{"compound": "LaRbSe4", "space_group": "P4/nbm", "method": "r²SCAN+rVV10", "energy above hull [meV/atom]": 7, "cohesive energy [eV/atom]": 4.07, "density [g/cm³]": 5.01}
{"compound": "BaEuLiO3", "space_group": "Cmcm", "method": "r2SCAN", "energy above hull [meV/atom]": 0.0, "cohesive energy [eV/atom]": 5.13, "density [g/cm³]": 6.26}
{"compound": "K2Te3Zr", "space_group": "P21/c", "method": "r²SCAN+rVV10", "energy above hull [meV/atom]": 10, "cohesive energy [eV/atom]": 3.76, "density [g/cm³]": 4.29, "formation energy with spin-orbit coupling [eV/atom]": -1.202}
{"compound": "AgAlSeTe", "space_group": "Cc", "method": "r²SCAN+rVV10", "energy above hull [meV/atom]": 25, "cohesive energy [eV/atom]": 3.57, "density [g/cm³]": 5.22, "formation energy with spin-orbit coupling [eV/atom]": -0.537}